Calculated properties

At the SevenNet-l3i5+D3(BJ) (machine-learned potential) level, Sr2ZnO2ClBr (space group I4mm) shows a conventional cell volume (Z = 2) of 264.5 Å³ and a volume per atom of 18.89 Å³.